Computed values

AuGe2Se2 (No. 12); r2SCAN+rVV10; energy above hull (E_hull) 65 meV per atom; crystal binding energy relative to isolated atoms 3.60 eV atom⁻¹; density of states at the Fermi energy 0.23 per eV per atom; γ_band 2.65 mJ/(mol K²); crystallographic density D_x 7.28 g/cc; E_form (SOC) -0.129 eV atom⁻¹
orthorhombic OsB2 (No. 59); DFT (r2SCAN); heat capacity at 50 K and constant volume 6.9 J/(mol K); heat capacity at 100 K and constant volume 17.7 J/(mol K); heat capacity at 200 K and constant volume 34.5 J/(mol K); heat capacity at 298 K and constant volume 48.3 J/(mol K); heat capacity at 600 K and constant volume 66.0 J/(mol K); heat capacity at 1000 K and constant volume 71.4 J/(mol K)
ScCu2 (No. 139); DFT (r2SCAN); phonon contribution to the entropy (T = 50 K) 9.6 J/(mol K); phonon contribution to the entropy (T = 100 K) 34.2 J/(mol K); phonon contribution to the entropy (T = 200 K) 74.4 J/(mol K); phonon contribution to the entropy (T = 298 K) 102.0 J/(mol K); phonon contribution to the entropy (T = 600 K) 152.7 J/(mol K); phonon contribution to the entropy (T = 1000 K) 190.5 J/(mol K)
Ce2C2Cl (No. 15); DFT (r2SCAN); crystal binding energy relative to isolated atoms 6.03 eV atom⁻¹; density of states at the Fermi energy 0.49 per eV per atom; γ_band 5.80 mJ/(mol K²); crystallographic density D_x 5.74 g/cc